the Co impurity in Ni at T = 600 K was studied in r2SCAN, where its free energy change per solute atom on segregation from the bulk to grain boundaries equals -0.075 eV, its grain boundary segregation energy for the lowest-energy site equals -0.047 eV and its ΔV per solute atom equals 0.171 Å3.